Formula  Symmetry  Theory  Remark  Result
PdSn4 intermetallic  Ccce  DFT (PBEsol)  -  unit-cell volume 468.9 Å³; number of atoms in the cell 20
VWB4  Pmma  hybrid DFT (HSE06)  -  unit-cell volume 98.17 Å³; number of formula units Z 2; volume per atom 8.181 Å³
Hg8S4Te3Se  P3m1  DFT (PBE)  -  unit-cell volume 498.0 Å³; number of formula units Z 1; volume per atom 31.13 Å³
manganese germanide (Mn3Ge)  Pm-3n  hybrid DFT (HSE06)  doubtful  unit-cell volume (8 atoms) 131.0 Å³; volume per atom 16.38 Å³
manganese nickel antimonide (MnNi9Sb2)  P4/mmm  DFT (r2SCAN)  -  unit-cell volume (12 atoms) 145.8 Å³; volume per atom 12.15 Å³
Ba2SnBi intermetallic  P4/mmm  BEEF-vdW  -  unit-cell volume 155.8 Å³; number of atoms in the cell 4
Ba8Sr7Rh(O2)16  P1  DFT (r2SCAN)  -  unit-cell volume 751.2 Å³; number of atoms in the cell 48
Pb3Ge2SSe4  R3m  DFT (r2SCAN)  -  unit-cell volume (hexagonal axes, 30 atoms) 791.1 Å³; volume per atom 26.37 Å³
Sc2SnTe  C2/m  PET-OMAD-S (machine-learned potential)  -  unit-cell volume 196.9 Å³; number of atoms in the cell 8
calcium magnesium germanide (CaMgGe)  Pnma  DFT (r2SCAN)  -  unit-cell volume (12 atoms) 277.1 Å³
In3GaS4Te2  Cm  DFT (PBEsol)  -  unit-cell volume 568.8 Å³; number of formula units Z 2
Be5Co  F-43m  DFT (r2SCAN)  -  unit-cell volume (24 atoms) 191.3 Å³
copper titanium sulfide (CuTiS2)  R3m  r2SCAN+rVV10  -  unit-cell volume (hexagonal axes) 194.0 Å³; number of formula units Z 3
bismuth telluride (Bi8Te3)  R-3m  vdW-DF-cx  -  unit-cell volume (hexagonal axes, 33 atoms) 1130 Å³
zirconium molybdenum niobium nitride (ZrMo2NbN4)  Cmmm  PET-MAD-S 1.6 (machine-learned potential)  -  unit-cell volume 172.6 Å³; number of formula units Z 2
lithium zirconium oxide (Li4ZrO4)  Cmcm  r2SCAN+rVV10  -  unit-cell volume (36 atoms) 376.6 Å³; volume per atom 10.46 Å³
calcium rhodium phosphide (CaRhP)  P-6m2  DFT (PBEsol)  -  unit-cell volume 57.10 Å³; number of formula units Z 1
strontium bismuth tantalum oxide (Sr2BiTaO6)  C2/m  MACE-MPA-0 (machine-learned potential)  -  unit-cell volume 305.5 Å³; number of formula units Z 2
SnSi4Ge11  Pm  DFT (r2SCAN)  -  unit-cell volume (16 atoms) 363.7 Å³; volume per atom 22.73 Å³
rubidium rhenium chloride (RbReCl6)  R-3  PET-OMat-S (machine-learned potential)  -  unit-cell volume (hexagonal axes) 725.3 Å³; number of atoms in the cell 24
antifluorite Li2O  -  RPBE  -  unit-cell volume (Z = 4) 103.6 Å³
zinc silicide (Zn2Si)  Fm-3m  DFT-LDA  -  unit-cell volume 191.3 Å³; number of formula units Z 4
Cd4HgSeTe4  I4mm  hybrid DFT (HSE06)  -  unit-cell volume (20 atoms) 545.4 Å³
La2Zn intermetallic  P4/mmm  DFT (r2SCAN)  -  unit-cell volume 182.8 Å³; number of formula units Z 2